When p-type transport in brucite Mg(OH)2 is calculated with r2SCAN+SOC, the S (600 K, doping 1e+18 cm⁻³) is 841 uV/K, the S (600 K, doping 1e+19 cm⁻³) is 643 uV/K, the S (600 K, doping 1e+20 cm⁻³) is 445 uV/K and the S (600 K, doping 1e+21 cm⁻³) is 251 uV/K. When AgMg(110) on TiSi2(111) (C49 structure) is calculated with r2SCAN+rVV10, the reversible work per unit area to separate the interface into two free surfaces is 1.73 J/m², the Wad (capped at 2γ_metal) is 1.73 J/m², the Young–Dupré contact angle is 54 deg and the equilibrium interface separation deq is 2.01 Å. When pyroxene NaGe2VO6 is calculated with r2SCAN+U, the elastic stiffness C44 is 56.5 GPa, the elastic stiffness C55 is 28.2 GPa, the elastic stiffness C66 is 74.7 GPa, the elastic stiffness C15 is 23.4 GPa, the elastic stiffness C25 is 17.5 GPa and the elastic stiffness C35 is 18.7 GPa. We ran r²SCAN on trigonal MgHg2Zn3Te6 (P3m1, No. 156) (remark: doubtful) and found that its lattice contribution to the c-axis thermal conductivity at room temperature is 1.138 W/(m K). We ran r2SCAN+U on NaCe2Br6 (P-31m) and found that its net spin moment is 0.3 Bohr magnetons per atom. When tetragonal CdIn2Po4 (I-4, No. 82) is calculated with r2SCAN+rVV10, the average QTAIM charge of Cd is 0.44 e, the average QTAIM charge of In is 0.63 e and the average QTAIM charge of Po is -0.42 e. When trigonal BaCaAg2As2 (P-3m1, No. 164) is calculated with r2SCAN+rVV10, the elastic stiffness C11 is 135 GPa, the elastic stiffness C12 is 47.7 GPa, the elastic stiffness C13 is 30.5 GPa, the elastic stiffness C33 is 71.0 GPa, the elastic stiffness C44 is 32.5 GPa and the elastic stiffness C14 is 10.9 GPa. When monoclinic Na3Ho2ScTe6 (C2/m, No. 12) is calculated with r2SCAN+rVV10, the density of states effective mass for electrons is 1.4 m_e, the effective density of states for electrons at room temperature is 4.1e+19 cm^-3, the ΔE to next CB is 0.20 eV, the effective mass of holes is 0.48 m_e, the hole DOS mass mdh is 0.99 m_e and the effective density of states at the valence band edge at room temperature is 2.5e+19 cm^-3. We ran r²SCAN on monoclinic In4Ga5Sn2 (P2/m, No. 10) and found that its imaginary part of the interband dielectric function at 0.5 eV is 200, its imaginary part of the interband dielectric function at 0.75 eV is 126, its imaginary part of the interband dielectric function at 1 eV is 88, its imaginary part of the interband dielectric function at 1.25 eV is 67, its imaginary part of the interband dielectric function at 1.5 eV is 46 and its imaginary part of the interband dielectric function at 2 eV is 20. We ran r²SCAN on MgAg3 (Pmmn) and found that its ρ is 8.28 g/cm3, its decomposition energy (negative if stable) is -7 meV/atom, its cohesive energy (E_coh) is 2.71 eV/atom and its N(EF) is 0.26 per eV per atom. We ran r²SCAN on tetragonal Zr5Rh4Cu (P4/mmm, No. 123) and found that its modulus of rigidity is 35.4 GPa, its tensile modulus is 99.2 GPa, its lateral contraction ratio ν is 0.40, its ρ is 8.80 g/cm3, its bulk modulus B is 164 GPa and its universal anisotropic index is 0.66. When monoclinic CuHgZrI6 (Cm, No. 8) is calculated with r2SCAN+rVV10, the V/N is 37 A^3/atom. When orthorhombic CaAu3Ga2 (Cmmm, No. 65) is calculated with PET-MAD-S 1.6 (machine-learned potential), the maximum phonon frequency at Γ (simulation cell) is 231.6 cm-1. When tetragonal Hf2SnO6 (P42/mnm, No. 136) is calculated with r²SCAN, the calculated band gap is 3.6 eV. We ran PBEsol on Hf2TiO6 (C2/m) and found that its polycrystalline transverse sound velocity is 2.917 km/s and its ΘD (elastic) is 409.2 K. When a substitutional Al impurity at the Be site (AlBe) in monoclinic Be2Si2As3P (C2, No. 5) (under the most favorable growth conditions for the defect) is calculated with r2SCAN with HSE06 band edges, the formation energy at the VBM for charge state +1 is -0.33 eV and the formation energy at the VBM for charge state 0 is 1.22 eV. We ran r²SCAN on a self-trapped electron in Zn2GaO2N (Cmc21) (remark: no self-trapped carrier was found) and found that its polaron binding energy is 0.00 eV. We ran r²SCAN on orthorhombic CuAu4Sn (Pmmm, No. 47) and found that its ρλ along the worst axis is 12.9 ×10⁻¹⁶ Ω m². When tetragonal ThNCl (P4/nmm, No. 129) is calculated with r²SCAN, the V/N is 20 A^3/atom. We ran r²SCAN on a (101)-oriented tetragonal Sr2Ca2P2O surface (I4/mmm, No. 139) (top layer Sr, then P, from the bulk band edges) and found that its E_vac − E_CBM is 1.2 eV. When tetragonal Rh3Ir5 (P4/mmm, No. 123) is calculated with r²SCAN, the minimum Ir–Ir interatomic distance is 2.68 Å, the minimum Rh–Ir interatomic distance is 2.70 Å and the minimum Rh–Rh interatomic distance is 2.70 Å. When tetragonal YNbO4 (-1% equibiaxial strain in (001)) is calculated with r²SCAN, the median ħω of optical transitions is 8.658 eV, the strain energy per atom is 2.998 meV/atom and the half-trace of the in-plane stress tensor (compression negative) is -3.606 GPa. When tetragonal La6YAl (P4/mmm, No. 123) is calculated with r²SCAN, the B0 is 32 GPa. When tetragonal BaAgGa6 (P4/mmm, No. 123) is calculated with HSE06, the calculated band gap is 0.0 eV.